Calculated properties

CrHfTiO$_{6}$ (P4$_{2}$nm) / r2SCAN+U / energy above hull 90 meV/atom / density 6.39 g/cm³ / formation energy with spin-orbit coupling -3.002 eV/atom
Mn3Pt5 (P2/m), +1% biaxial strain in the (001) plane / PBEsol+DMFT / largest lasting moment of a d shell in the paramagnet 3.872 μB / largest instantaneous moment of a d shell 3.988 μB